Computed values

We ran PBEsol on Sr2Nb2O7 (space group Cmc21) (-4.5% biaxial strain in the (001) plane, other dimensions held) and found that its calculated minimum direct band gap is 3.066 eV. Experiment gives unstrained Sr2Nb2O7 (layered perovskite, Cmc21) a band gap of 3.9 eV.